r2SCAN+rVV10 gives KSbS2 [No. 9] an integrated molar absorption coefficient of the strongest IR line of 245 km/mol per formula unit, a total IR intensity per unit volume of 11.88 km/mol per Å³, a relative contribution of the strongest band to the total infrared intensity of 18 % and a maximum zone-center phonon frequency without the nonanalytic correction of 351 cm⁻¹.